DFT results

Within r²SCAN, V3Sn (space group Pm-3n, cubic) is found to have a maximum local moment m_max of 1.51 μ_B, a spontaneous magnetization of 0.00 T, a magnitude of the spin polarisation P at the Fermi energy of 0.0 % and a FM stabilisation energy against the most favourable competing order of -55 meV per magnetic atom.
BaCuSi2O6 (space group Pmmm, orthorhombic) was studied in r²SCAN (remark: the magnetic order is undecided), where its maximum local moment m_max equals 0.63 μ_B, its spontaneous magnetization equals 0.11 T, its magnitude of the spin polarisation P at the Fermi energy equals 51 % and its FM stabilisation energy against the most favourable competing order equals 0.0 meV per magnetic atom.
KMnO2 (space group C2/m, monoclinic) was studied in GGA-PBEsol, where its maximum local moment m_max equals 3.01 μ_B, its spontaneous magnetization equals 0.00 T and its FM stabilisation energy against the most favourable competing order equals -120 meV per magnetic atom.
CaEuSnCl6 (space group P3m1, trigonal) was studied in r2SCAN+rVV10 (remark: the magnetic order is undecided), where its maximum local moment m_max equals 6.89 μ_B, its spontaneous magnetization equals 0.34 T and its FM stabilisation energy against the most favourable competing order equals 0.0 meV per magnetic atom.